Simulation summary

Within r²SCAN, In on the Sn site (In_Sn) in D019 Ni3Sn (1 out of 6) (remark: doubtful: the average over energy may be far from the value at the Fermi level itself, and can even change the other way) is found to have a N(E) within ~0.4 eV of E_F of 0.855 states/eV per atom. Within r²SCAN+rVV10, Cs5At2Cl3 in No. 12 is found to have a cesium 5p occupation number per atom of 6.0, a DOS-weighted average of E − E_VBM over occupied Cs 5p states of -7.02 eV, an astatine 6p occupation number per atom of 5.7, a DOS-weighted average of E − E_VBM over occupied At 6p states of -0.35 eV, a chlorine 3p occupation number per atom of 5.8 and a DOS-weighted average of E − E_VBM over occupied Cl 3p states of -1.25 eV. Within r²SCAN+U, Rb2KUF6 in No. 14 is found to have a theoretical lowest direct bandgap of 0.88 eV and a theoretical E_g^SOC of 0.62 eV. Cu2As2Se5 in No. 12 was studied in r²SCAN+rVV10, where its As quadrupolar coupling constant C_Q (absolute value) equals 104 MHz and its highest NQR transition frequency for As equals 52.2 MHz. Within PET-OMAD-S (machine-learned potential), TaNb5In2 in I4/mmm is found to have a softest optical mode frequency at q = 0 (negative if unstable) of 74.70 cm⁻¹. Within HSE, Cs3MnH5 in I4/mcm is found to have a theoretical E_g of 3.4 eV. Within r²SCAN, Na2Zn(OH)4 in No. 14 is found to have a shear modulus of elasticity of 18.1 GPa, a Young's modulus of elasticity of 46.2 GPa, a ν of 0.28, a D_calc of 2.85 g/cc, a B of 34.6 GPa and an A_U of 0.46. Hf5PbSe8 in C2/m was studied in r²SCAN+rVV10, where its unit cell dimension a equals 28.33 Å, its unit-cell edge length b equals 3.613 Å, its unit-cell parameter c equals 6.353 Å, its D_calc equals 8.875 g/cc, its average nearest-neighbor distance equals 2.698 Å and its β (conventional cell) equals 94.81 °. ZnInGaTeSe3 in P1 was studied in r²SCAN with spin–orbit coupling, where its undoped electrical conductivity over relaxation time along the best-conducting direction at 900 K equals 0.00066 ×10¹⁸ per Ω m s, its intrinsic conductivity per relaxation time σ/τ at 900 K along the second most conductive axis equals 0.00051 ×10¹⁸ per Ω m s and its undoped conductivity-to-relaxation-time ratio in the third most conductive principal direction at 900 K equals 0.00037 ×10¹⁸ per Ω m s. CrNiP2 in No. 26 was studied in r²SCAN, where its Ni quadrupolar coupling constant C_Q (absolute value) equals 3.16 MHz and its highest NQR transition frequency for Ni equals 1.63 MHz. Within GGA-PBEsol, TeO2 in No. 5 (under 1.5 GPa pressure) (remark: doubtful) is found to have a minimum first-shell distance around O of 1.919 Å. SrHf(PO4)2 in No. 147 was studied in r²SCAN, where its electron effective mass m* equals 1.10 m0.